Calculated properties

Compound; Space group; Functional; Ratio of the second-greatest to the greatest of the three principal plasma energies; Share of sunlight that a flat surface absorbs [%]; Transmittance of daylight through a film 10 nm thick [%]; Plasmonic quality −ε1/ε2 at 633 nm; Reflectance at 633 nm [%]; Contrast of the reflectance between polarisations at 633 nm [points]
orthorhombic Pb2Pt3Te2; Pmmn; r2SCAN; 0.96; 51; 31; 0.00; 45; 7